Compound	Space group	Case	Theory	Relative coherence contribution to the lattice thermal conductivity at room temperature (BTE, machine-learned potential) [%]	Fraction of the scattering of heat-carrying phonons arising from four-phonon (4ph) processes at room temperature in a Boltzmann transport calculation with a machine learning interatomic potential (MLIP) [%]	Λ50 at room temperature (phonon BTE, MLIP) [nm]	κ_lat (a axis, 300 K, MLIP-BTE) [W m⁻¹ K⁻¹]	κ_lat along the b axis at room temperature from the phonon Boltzmann equation with a machine-learned potential [W m⁻¹ K⁻¹]	Lattice thermal conductivity along the c axis at room temperature (BTE, MLIP) [W m⁻¹ K⁻¹]
LaZnGaAs2O	P-4m2, No. 115	temperature: 300	Boltzmann equation in PET-MAD, on a structure that the potential relaxed and DFT didn't	7.46	8.6	6.8	3.44	3.44	0.56